DFT results

Sr₂CuNiCoFeN₄ (space group P1, triclinic) by r2SCAN → conventional cell volume 138.6 Å³, number of formula units Z 1
Ca₂AuGa₃ (space group Pmm2, orthorhombic) by r2SCAN → unit cell volume 131.2 Å³, number of formula units Z 1
eta-AuSn₄ (space group Ccce, orthorhombic) by revPBE+D3 → volume of the unit cell (Z = 4) 493.8 Å³
diarsenic tritelluride (space group C2/m, monoclinic) by PBE+D4 → cell volume V 562.2 Å³, number of formula units Z 4
Ru₃₅BeO₂ (space group P3m1, trigonal) by r2SCAN → conventional cell volume 494.8 Å³, number of formula units Z 1
Y₁₀FeNiTe₈ (space group P4/m, tetragonal) by vdW-DF3-opt2 → conventional cell volume 553.5 Å³, number of formula units Z 1
β′-AgMg by PET-OMat-S (machine-learned potential) → cell volume (Z = 1) 37.06 Å³
BaLa₃ (space group P4/mmm, tetragonal) by PBEsol → volume of the conventional unit cell (4 atoms) 150.7 Å³
HfTi2N (space group C2/m) by r2SCAN → volume of the conventional unit cell 241.1 Å³, number of atoms in the cell 16, volume per atom 15.07 Å³
CaBi₂FeO₆ (space group R3, rhombohedral) by r2SCAN+U → volume of the conventional unit cell (hexagonal axes) 418.2 Å³, number of atoms in the cell 30
AgGaTe2 (space group I-42d) by PET-OMAD-S (machine-learned potential) → unit cell volume (16 atoms) 480.1 Å³
aluminium arsenide by r2SCAN → cell volume (Z = 4) 182.9 Å³
Li₃TeI (space group P2₁/m, monoclinic) by r2SCAN+rVV10 → unit cell volume 270.0 Å³, number of atoms in the cell 10
PtNiSi (space group P4/nmm) by r2SCAN → volume of the unit cell 75.82 Å³, number of atoms in the cell 6, volume per atom 12.64 Å³
HfTi2Fe2OsAl6 (space group Cm) by PBEsol → conventional cell volume (24 atoms) 335.6 Å³, volume per atom 13.98 Å³
FeSiN₂ (space group Pna2₁, orthorhombic) by r2SCAN → volume of the unit cell (16 atoms) 165.4 Å³